| compound | symmetry | method | result |
|---|---|---|---|
| nitrogen dioxide (NO₂) | P1̄ | optPBE-vdW | unit cell volume (Z = 2) 80.08 Å³; volume per atom 13.35 Å³ |
| Nowotny–Juza lithium zinc phosphide | - | rSCAN | unit cell volume 185.6 Å³; number of formula units Z 4 |
| AlTa₈ZrC₆ | P6̄m2 | SevenNet-l3i5 (machine-learned potential) | unit cell volume (Z = 1) 213.8 Å³ |
| SbVSe₄ | P3m1 | PBE+D3(BJ) | unit cell volume 136.4 Å³; number of atoms in the cell 6 |
| AlGaSb₂ | P3m1 | PET-OMat-S (machine-learned potential) | unit cell volume 120.6 Å³; number of formula units Z 1 |
| Ag2CuAl2 | Fmmm | rVV10 | unit cell volume (20 atoms) 324.1 Å³; volume per atom 16.20 Å³ |
| AlHfMg₂ | P4/mmm | DFT-HSE06 | unit cell volume (Z = 1) 78.60 Å³ |
| rock-salt hafnium nitride | - | rev-vdW-DF2 | unit cell volume (Z = 4) 92.09 Å³ |
| Y₅La₃Ge₃Se₅ | Cm | DFT-PBEsol | unit cell volume (Z = 2) 819.0 Å³ |
| PbHfS₃Te | P3m1 | vdW-DF2 | unit cell volume 177.5 Å³; number of formula units Z 1 |
| CrB-type ScSi | Cmcm | vdW-DF | unit cell volume 150.2 Å³; number of formula units Z 4; volume per atom 18.78 Å³ |
| rock-salt niobium carbide | Fm3̄m | DFT-r2SCAN | unit cell volume 89.97 Å³; number of atoms in the cell 8 |
| Pd₂ScY | Fm3̄m | DFT-r2SCAN | unit cell volume 315.0 Å³; number of atoms in the cell 16; volume per atom 19.69 Å³ |
| LiNa₅Si₂O₇ | P1 | DFT-r2SCAN | unit cell volume (15 atoms) 185.4 Å³ |
| Ga2AlN2Sb | Cm | DFT-r2SCAN | unit cell volume (12 atoms) 185.3 Å³; volume per atom 15.44 Å³ |
| Mn3Fe6Ga3Ge2 | Cmcm | DFT-r2SCAN | unit cell volume 759.9 Å³; number of atoms in the cell 56 |